DFT-r2SCAN gives Cu2TiF8 (C2/m) a m_e* (11° from [001]) of 6.0 m_0 and an electron eff. mass (11° off the (100) normal) of 36 m_0.
r2SCAN+rVV10 predicts that Cs3Pa3ZrTe8 (R-3m) has a Pa-projected spin moment magnitude from a calculation with spin-orbit coupling of 1.24 Bohr magnetons and a Zr-projected spin moment magnitude from a calculation with spin-orbit coupling of 0.61 Bohr magnetons.
r2SCAN+U+rVV10 predicts that AuTiF6 (P-1) has a Néel temperature of 16 K, a magnetic transition temperature (MFA) of 25 K, a Curie–Weiss temperature of -23 K, a magnon band width of 13 meV, a largest spin-wave velocity of 11 km s⁻¹ and a slowest spin-wave velocity v_sw of 1.6 km s⁻¹.
r2SCAN+rVV10 with HSE06 band edges predicts that I4/mmm WSi2(101) on Pnma LaYO3(001) (remark: this method failed a lab check: a barrier's change between two metals on one substrate) has a Schottky barrier to the conduction band of 2.74 eV and a Schottky barrier to the valence band of 3.62 eV.
DFT-r2SCAN predicts that Sc2CoNiGa (Imm2) has a principal component of the electric field gradient at the gallium site of 10.7 ×10²¹ V/m², an EFG asymmetry (Ga) of 0.62, a Ga quadrupolar coupling constant C_Q (absolute value) of 44.1 MHz and a highest-frequency Ga NQR line of 23.4 MHz.
WC predicts that Ag2SiSe3 (Cmc21) has a computed minimum direct energy gap of 0.719 eV.
DFT-r2SCAN predicts that La2Ni3ZnGa4 (P-4m2) (remark: metallic, and in good metals electrons carry most of the heat) has a B/G ratio of 4.11, a longitudinal sound velocity of 4.23 km s⁻¹, a sound velocity v_T (shear mode) of 1.81 km s⁻¹, an average sound velocity of 2.05 km s⁻¹, a θ_D of 233 K and a lower limit of lattice thermal conductivity of 0.64 W/(m K).
DFT-r2SCAN gives Ta5Mn4Rh (P4/mmm) a density of states at the Fermi energy of 0.37 per eV per atom.
DFT-PBEsol predicts that BaScGa2O6 (R-3) has a density of states within about 0.2 eV of the Fermi energy of 1.261 states/eV per atom.
r2SCAN+rVV10 predicts that Ni2GaAlS5 (P3m1) has a maximum local magnetic moment of 1.33 Bohr magnetons, a saturation magnetisation μ_0M_s of 0.00 T and a FM stabilisation energy against the most favourable competing order of -158 meV per magnetic atom.
HSE06 + spin-orbit coupling predicts that Al0.0625Ga0.9375As0.5625Sb0.4375/In0.4375Ga0.5625As0.75Sb0.25 on InP(001) has a conduction band offset (In0.4375Ga0.5625As0.75Sb0.25 relative to Al0.0625Ga0.9375As0.5625Sb0.4375) of -0.347 eV, a valence band offset (Al0.0625Ga0.9375As0.5625Sb0.4375 relative to In0.4375Ga0.5625As0.75Sb0.25) of 0.0196 eV, a computed bandgap of Al0.0625Ga0.9375As0.5625Sb0.4375 of 0.764 eV and a computed bandgap of In0.4375Ga0.5625As0.75Sb0.25 of 0.437 eV.
r2SCAN+rVV10 predicts that Cs3HF2 (P-3m1) has an E(VB) − E(VB−1) of 2.63 eV.
DFT-r2SCAN gives CaIn2SnO6 (R3) an rms atomic displacement of calcium per Cartesian direction at 0 K of 0.045 angstrom, an rms atomic displacement of indium per Cartesian direction at 0 K of 0.033 angstrom, an rms atomic displacement of tin per Cartesian direction at 0 K of 0.030 angstrom and an rms atomic displacement of oxygen per Cartesian direction at 0 K of 0.054 angstrom.
r2SCAN with HSE06 band edges predicts that P on N's site in BaSi6N8 (Imm2) (site 4c at 0.22 0 0.54) (remark: further charges may be stable) has a number of unpaired electrons in the +1 charge state of 1 and a number of unpaired electrons in the 0 charge state of 0.00.
DFT-r2SCAN predicts that HfIr3Zn2 (Cmmm) has a Fermi-level density of states g(E_F) in the presence of SOC of 0.20 per eV per atom and a cohesion energy calculated with SO coupling of 5.30 eV/atom.
DFT-r2SCAN gives ZnIn5Ga (C2/c) a principal component of the electric field gradient at the zinc site of 3.03 ×10²¹ V/m², an EFG asymmetry (Zn) of 0.72, a Zn quadrupolar coupling constant C_Q (absolute value) of 8.94 MHz, a highest-frequency Zn NQR line of 2.48 MHz, a principal component of the electric field gradient at the gallium site of -5.47 ×10²¹ V/m² and an EFG asymmetry (Ga) of 0.28.
DFT-r2SCAN gives EuAgIn (Imm2) an electron occupation of the 5s subshell per indium atom of 1.2, an occupied In 5s band center relative to the Fermi level of -5.60 eV, an electron occupation of the 5p subshell per indium atom of 2.4 and an occupied In 5p band center relative to the Fermi level of -1.82 eV.
r2SCAN shifted to the HSE06 gap predicts that CaBiGaB2O7 (Cmm2) has a zero-frequency electronic refractive index of 1.96, an electronic part of the relative permittivity (ε_el) of 3.82, an index of refraction at 589 nm of 2.00, a long-wavelength birefringence of 0.055, an optical birefringence at 589 nm of 0.060 and a V_d of 34.
DFT-r2SCAN gives Ru2MnAl (P4/mmm) a plasma frequency of 4.00 eV, a √⟨v_F²⟩ of 3.91 ×10⁵ m/s, a figure of merit ρ_0λ of 14.9 ×10⁻¹⁶ Ω m², a lowest free-carrier plasma energy of 2.80 eV, a highest plasma frequency ω_p in any direction of 4.49 eV and a resistivity–mean free path product along the best axis of 11.8 ×10⁻¹⁶ Ω m².
r2SCAN+rVV10 gives non-crystalline Si–Mg–O–N (23.4 at.% Si, 20.7 at.% Mg, 33 at.% O and 22.9 at.% N) (remark: a learned potential made the glass) a Cahill-Pohl lower limit to the thermal conductivity at room temperature of 1.4 W/(m K), a Cahill minimum lattice thermal conductivity κ_min at high temperature of 1.8 W/(m K), a speed of sound (longitudinal) of 7.97 km s⁻¹ and a transverse sound velocity v_t of 4.47 km s⁻¹.
DFT (LDA) predicts that Sc2TeSeCl2 (C2/c) (remark: doubtful: it includes the strain energy of another functional's geometry) has an enthalpy of formation of -1.97 eV/atom.
DFT-r2SCAN gives TiRhPtGa (I-4m2) a volume-specific absorption cross-section σ_abs/V of a small sphere in H₂O (400–700 nm) of 8.0 μm²/μm³ and a volume-specific absorption cross-section σ_abs/V of a small sphere in H₂O (700–1350 nm) of 4.0 μm²/μm³.
r2SCAN+rVV10 predicts that Sn5GeSe6 (C2/m) has an elastic stiffness C46 of 23.4 GPa.
r2SCAN+rVV10 gives bilayer Al2Te5 (remark: this method failed a lab check: work of separation) a work of separation W_sep of 0.257 J/m^2.
DFT-PBEsol gives LaYCu2S4 (P-3m1) (+1.5% biaxial strain in the (11-20) plane) a computed E_g of 1.65 eV.
PBEsol+DMFT predicts that SnMoS4 (Cm) has a maximum PM-phase persistent d-shell moment of 0.208 Bohr magnetons, a maximum equal-time d-shell moment of 1.772 Bohr magnetons and a quasiparticle mass renormalization of 1.139.
vdW-DF-cx gives Bi2SnTe4 (R-3m) a total magnetic moment per atom of 0.00 μ_B/atom.
r2SCAN+rVV10 gives Y3MgC3 (Pmma) an average Bader charge of Y of 1.67 e, an average Bader charge of Mg of -0.17 e and an average Bader charge of C of -1.62 e.
strained cells' stresses (r2SCAN) predicts that Si41C39 (P-4) (temperature: 900, bands: hse06, carriers: holes, doping: 19) has a longitudinal elastic constant supplied to AMSET of 481 GPa.
r2SCAN+rVV10 predicts that Na5H29I2O24 (P-1) has an E(VB) − E(VB−1) of 0.22 eV.
LAK gives AlB2 (P6/mmm) a density of states within about 0.4 eV of the Fermi energy of 0.115 states/eV per atom.
DFT-r2SCAN gives Ni4GaGe3 (Cm) a resistivity–mean free path product along the worst axis of 17.5 ×10⁻¹⁶ Ω m².